Calculated properties

Calculations on TaS2 [R-3m] with r²SCAN+D3(BJ) yield a lattice parameter along the a axis of 3.362 Å and a unit-cell edge length c of 35.93 Å. As measured, it has a = 3.335, c = 35.85 Å (6R).
Calculations on a (221)-oriented surface of NaIn2Ga [P4/mmm] with r²SCAN+rVV10 yield a workfunction of 3.38 eV.
With r²SCAN+rVV10, we obtain for MgSn2I6 [C2/m] a lattice parameter along the a axis of 18.80 Å, a unit-cell edge length b of 4.348 Å, a unit-cell edge length c of 8.784 Å, a theoretical density of 4.828 g cm⁻³, a mean nearest-neighbor separation of 3.030 Å and a lattice angle β of the conventional cell of 101.5 °.
Calculations on YUSi2O8 [I-4m2] with r²SCAN+U yield an effective mass of electrons of 35.00 m_0.